When TaNb2Sb3 (space group I41md) is calculated with DFT-r2SCAN, the volume of the conventional unit cell (24 atoms) is 509.2 Å³. When Rh3Ni2Ca (space group P6/mmm) is calculated with DFT-r2SCAN, the volume of the conventional unit cell is 92.76 Å³ and the number of atoms in the cell is 6. When La2Zn2Sn (space group Immm) is calculated with r2SCAN+rVV10+SOC, the volume of the conventional unit cell is 251.6 Å³ and the number of atoms in the cell is 10. When Al4BiAsSb2 (space group R3m) is calculated with DFT-HSE06, the volume of the conventional unit cell (hexagonal axes) is 679.2 Å³ and the number of atoms in the cell is 24. We ran DFT-r2SCAN on WNbCN (space group P3m1) and found that its volume of the conventional unit cell (Z = 1) is 42.76 Å³. When TlLuF6 (space group P-6m2) is calculated with r2SCAN+rVV10, the volume of the conventional unit cell (Z = 1) is 89.28 Å³. We ran DFT (LDA) on CaCuBN (space group P4/nmm) and found that its volume of the conventional unit cell is 92.62 Å³ and its number of atoms in the cell is 8. We ran DFT-PBEsol on YPaIr2Ge4 (space group Immm) and found that its volume of the conventional unit cell is 600.0 Å³ and its number of formula units Z is 4. When Au2Mg2Ba (space group I4/mmm) is calculated with DFT-PBEsol, the volume of the conventional unit cell (Z = 2) is 244.5 Å³. When In3GaBi4 (space group P-4m2) is calculated with vdW-DF2, the volume of the conventional unit cell is 340.2 Å³ and the number of formula units Z is 1. We ran DFT-r2SCAN on Ni5Pt4Fe2Mn2 (space group Cm) and found that its volume of the conventional unit cell is 336.1 Å³, its number of formula units Z is 2 and its volume per atom is 12.93 Å³. When AlTi4SiC2 (space group P-6m2) is calculated with rSCAN, the volume of the conventional unit cell is 106.6 Å³, the number of formula units Z is 1 and the volume per atom is 13.32 Å³. When Hf2VSe6 (space group P-31m) is calculated with rVV10, the volume of the conventional unit cell (Z = 1) is 217.0 Å³. When K2NaCl3 (space group P-3m1) is calculated with SevenNet-l3i5 (machine-learned potential), the volume of the conventional unit cell is 174.5 Å³, the number of formula units Z is 1 and the volume per atom is 29.08 Å³. When PdCoFe (space group P3m1) is calculated with EAM (force field), the volume of the conventional unit cell is 38.09 Å³, the number of atoms in the cell is 3 and the volume per atom is 12.70 Å³. When Sn2Na2Se3 (space group Cc) is calculated with rev-vdW-DF2, the volume of the conventional unit cell is 798.0 Å³ and the number of atoms in the cell is 28. We ran r2SCAN+U on V3(PO4)2 (space group Pmna) and found that its volume of the conventional unit cell is 268.8 Å³ and its number of formula units Z is 2. When Bi2Mg4Ba4SbAsH4 (space group Pm) is calculated with DFT-r2SCAN, the volume of the conventional unit cell is 409.7 Å³ and the number of formula units Z is 1. We ran SevenNet-0 (machine-learned potential) on Pt3Pd3V2 (space group Pmmm) and found that its volume of the conventional unit cell is 119.1 Å³, its number of atoms in the cell is 8 and its volume per atom is 14.88 Å³. When Cu2YCa2 (space group P4/mbm) is calculated with DFT-r2SCAN, the volume of the conventional unit cell (Z = 2) is 250.4 Å³ and the volume per atom is 25.04 Å³. We ran r2SCAN+rVV10 on Mg5Sb3 (space group Cm) and found that its volume of the conventional unit cell is 880.0 Å³ and its number of atoms in the cell is 32. We ran DFT-r2SCAN on LaYV2O8 (space group I-4m2) and found that its volume of the conventional unit cell is 342.0 Å³ and its number of formula units Z is 2. We ran r2SCAN+rVV10 on MgRu2Te5 (space group P21/c) and found that its volume of the conventional unit cell is 1566 Å³ and its number of atoms in the cell is 64. When Ca2PbO4 (calcium plumbate) (space group Pbam) is calculated with DFT-HSE06, the volume of the conventional unit cell is 192.5 Å³ and the number of formula units Z is 2.